{"compound": "CsRuO2", "space_group": "Cmcm", "method": "HSE06 hybrid DFT", "calculated lowest direct bandgap [eV]": 3.09}
{"compound": "Hg₂P₂Se₆", "space_group": "C2/c", "system": "vacant Se site (Va_Se), crystallographic site 8f, atomic coordinates (0.21, 0.11, 0.16)", "method": "r²SCAN+rVV10 with HSE06 band edges", "transition level ε(0/2-) measured from the VBM [eV]": 1.74, "transition level ε(0/2-) measured down from the CBM [eV]": 0.15}
{"compound": "Ir₉ZrHf₂", "space_group": "P4/mmm", "method": "r2SCAN meta-GGA", "elastic stiffness C11 [GPa]": 445, "elastic stiffness C12 [GPa]": 223, "elastic stiffness C13 [GPa]": 224, "elastic stiffness C33 [GPa]": 443, "elastic stiffness C44 [GPa]": 220, "elastic stiffness C66 [GPa]": 220}
{"compound": "Co₅Te₄O₁₂Br₂", "space_group": "C2/c", "method": "r²SCAN+U+rVV10", "formation energy per atom [eV per atom]": -1.18}
{"compound": "Al₂PtHf₂", "space_group": "P4/mbm", "method": "r2SCAN meta-GGA", "abs(CQ) for Al [MHz]": 3.17, "position of the highest-frequency peak in the aluminum NQR spectrum [MHz]": 0.941}
{"compound": "Pd₇Ni₂Ca₃", "space_group": "R-3m", "method": "r2SCAN meta-GGA", "density of states at the Fermi level [per eV per atom]": 0.53}
{"compound": "GaIn₂LiI₄", "space_group": "P2/m", "method": "r²SCAN+rVV10", "abs(CQ) for Ga [MHz]": 1.80, "position of the highest-frequency peak in the gallium NQR spectrum [MHz]": 0.992}
{"compound": "LiGdAg2Ir2(SO4)6", "space_group": "Cc", "method": "r2SCAN meta-GGA", "formation energy per atom [eV per atom]": -1.45}
{"compound": "HfZrW2C4", "space_group": "C2/m", "system": "(010) surface, 6.3 Å film", "method": "HSE06 hybrid DFT", "remark": "doubtful: it includes the strain energy of another functional's geometry", "specific surface energy [J m⁻²]": 3.14}
{"compound": "Au₄CuMn", "space_group": "P4/mmm", "method": "r²SCAN + spin-orbit coupling", "MAE density [MJ/m³]": -1.77}
{"compound": "La₄N₂Se₃", "space_group": "C2/c", "method": "r²SCAN+SOC", "formation energy per atom [eV per atom]": -2.14}
{"compound": "La₃Ba₄F₁₇", "space_group": "P1", "system": "O replacing F (O_F), 1a (0.06, 0.29, 0.96)", "method": "r²SCAN with HSE06 band edges", "spectral width of the emission at room temperature (e⁻ capture, initial q = 0) [eV]": 0.81}
{"compound": "olivine-type ZnEr₂S₄", "method": "r2SCAN meta-GGA", "average second-order on-site IFC of Er atoms [N/m]": 133, "average second-order on-site IFC of Zn atoms [N/m]": 107, "average second-order on-site IFC of S atoms [N/m]": 121}
{"compound": "Sn₂Li₂S₃", "space_group": "C2/m", "method": "r2SCAN meta-GGA", "distance to the convex hull [meV atom⁻¹]": 39, "cohesive energy Ec [eV per atom]": 3.54, "crystallographic density Dx [g/cm^3]": 3.76, "E_form (SOC) [eV per atom]": -0.881}
{"compound": "NiFe₂W", "space_group": "I-4m2", "method": "r2SCAN meta-GGA", "total magnetic moment per atom [μB per atom]": 0.83}
{"compound": "AlScCO", "space_group": "P6₃mc", "system": "vacant Al site (Va_Al)", "method": "r²SCAN with HSE06 band edges", "remark": "further charges may be stable", "transition level ε(3+/-) measured from the VBM [eV]": 0.97, "transition level ε(3+/-) measured down from the CBM [eV]": 1.20, "transition level ε(2-/3-) measured from the VBM [eV]": 1.51, "transition level ε(2-/3-) measured down from the CBM [eV]": 0.67}